DFT results

Compound  Symmetry  System  Method  Remark  Result
Ba2ZnSbN  P21/m, monoclinic  electrons  HSE06 + SOC  -  (PF/τ)_max (300 K) 13 ×10¹⁰ W/(m K² s); (PF/τ)_max (600 K) 29 ×10¹⁰ W/(m K² s); (PF/τ)_max (900 K) 43 ×10¹⁰ W/(m K² s)
Y3AgO6  P-1  holes  r²SCAN + SOC  The undoped crystal's own electrons and holes change the coefficient by 10 μV/K or more up to 10¹⁸ per cm³ at 900 K, and the second set's often at heavier doping and lower temperature too. Those values hang on the gap, and on giving electrons and holes the same relaxation time. r2SCAN usually makes a gap too narrow. HSE06 gives these bands a gap of 2.47 eV  (PF/τ)_max (300 K) 22 ×10¹⁰ W/(m K² s); (PF/τ)_max (600 K) 33 ×10¹⁰ W/(m K² s); (PF/τ)_max (900 K) 36 ×10¹⁰ W/(m K² s)
cinnabar-type HgO  -  electrons  HSE06 + SOC  -  (PF/τ)_max (300 K) 7.2 ×10¹⁰ W/(m K² s); (PF/τ)_max (600 K) 17 ×10¹⁰ W/(m K² s); (PF/τ)_max (900 K) 29 ×10¹⁰ W/(m K² s)
Al2GeSe  I-42d, tetragonal  holes  r²SCAN + SOC  -  (PF/τ)_max (300 K) 30 ×10¹⁰ W/(m K² s); (PF/τ)_max (600 K) 61 ×10¹⁰ W/(m K² s); (PF/τ)_max (900 K) 82 ×10¹⁰ W/(m K² s)
Cd2(SO4)(OH)2  C2/c  electrons  HSE06 + SOC  -  (PF/τ)_max (300 K) 2.7 ×10¹⁰ W/(m K² s); (PF/τ)_max (600 K) 7.6 ×10¹⁰ W/(m K² s); (PF/τ)_max (900 K) 14 ×10¹⁰ W/(m K² s)
Ti2GeO6  Ibam  electrons  HSE06 + SOC  -  (PF/τ)_max (300 K) 10 ×10¹⁰ W/(m K² s); (PF/τ)_max (600 K) 24 ×10¹⁰ W/(m K² s); (PF/τ)_max (900 K) 31 ×10¹⁰ W/(m K² s)
CaO2  Immm, orthorhombic  holes  HSE06 + SOC  -  (PF/τ)_max (300 K) 12 ×10¹⁰ W/(m K² s); (PF/τ)_max (600 K) 40 ×10¹⁰ W/(m K² s); (PF/τ)_max (900 K) 65 ×10¹⁰ W/(m K² s)
BeCN2  I-4m2, tetragonal  holes  HSE06 + SOC  -  (PF/τ)_max (300 K) 19 ×10¹⁰ W/(m K² s); (PF/τ)_max (600 K) 47 ×10¹⁰ W/(m K² s); (PF/τ)_max (900 K) 80 ×10¹⁰ W/(m K² s)
NaGe3P3  Pmc21, orthorhombic  electrons  r²SCAN + SOC  -  (PF/τ)_max (300 K) 18 ×10¹⁰ W/(m K² s); (PF/τ)_max (600 K) 46 ×10¹⁰ W/(m K² s); (PF/τ)_max (900 K) 70 ×10¹⁰ W/(m K² s)
ordered Hg0.25Cd0.75Te  P-43m, cubic  holes  HSE06 + SOC  -  (PF/τ)_max (300 K) 5.4 ×10¹⁰ W/(m K² s); (PF/τ)_max (600 K) 15 ×10¹⁰ W/(m K² s); (PF/τ)_max (900 K) 30 ×10¹⁰ W/(m K² s)
CdI2-type ZrSe2  -  electrons  HSE06 + SOC  -  highest power factor normalised by the relaxation time at 300 K with a Seebeck coefficient of magnitude no less than 100 microvolts per K 20 ×10¹⁰ W/(m K² s)
HfTiO4  I41/a  holes  r²SCAN + SOC  -  (PF/τ)_max (300 K) 15 ×10¹⁰ W/(m K² s); (PF/τ)_max (600 K) 36 ×10¹⁰ W/(m K² s); (PF/τ)_max (900 K) 43 ×10¹⁰ W/(m K² s)